First-principles data

Nb₂VC₂ (C2/c, No. 15), (11-1) surface plane by r²SCAN → work function 3.60 eV
L12 yttrium trialuminide (Pm-3m, No. 221), (221) surface plane by r²SCAN → work function 3.83 eV
D022 VPt₃ (I4/mmm, No. 139), (101) surface plane, outermost layer Pt, subsurface Pt and V by r²SCAN → work function 5.23 eV
triiron silicide (Fm-3m, No. 225), (331) surface plane by r²SCAN → work function 4.34 eV
Ta₆RhPt₅ (Immm, No. 71), (001) surface plane, film 5.9 angstroms in thickness by r2SCAN+SOC → work function 4.61 eV
NiV4S8 (C2/m), (31-2) surface, ending in S over S and V by r²SCAN → work function 5.48 eV
FeCo₆Ga₃ (P2₁/m, No. 11), (010) surface plane by r²SCAN → work function 4.73 eV
BiFeOTe₂ (P1, No. 1), (010) surface plane, outermost layer O, subsurface 2 Bi by r²SCAN → work function 3.96 eV
Ti₃VN₄ (Cmmm, No. 65), (010) surface plane, outermost layer TiVN₂, subsurface Ti₂N₂ by r²SCAN → work function 2.94 eV
CaCo₂Si₂ (I4/mmm, No. 139), (101) surface plane, outermost layer Si, subsurface Co by r²SCAN → work function 4.67 eV
GdPdZn (P-62m, No. 189), (10-10) surface plane, outermost layer Zn, subsurface Pd by r²SCAN → work function 3.90 eV
Cu₂SiSe₃ (Imm2, No. 44), (010) surface plane, film 11.5 angstroms in thickness by LDA (remark: doubtful) → work function 4.61 eV
TaSSe, sheet by GGA-PBEsol (remark: doubtful) → work function 5.75 eV
SnBiSe (P3m1), sheet, 1 layer by r2SCAN+rVV10 (remark: doubtful) → work function 3.43 eV
Ti2NbP (Cmcm), (001) surface, ending in NbP over Ti by r²SCAN → work function 4.17 eV
Ti2Ge (P-62m), (11-21) surface, ending in TiGe over Ti by r²SCAN → work function 3.89 eV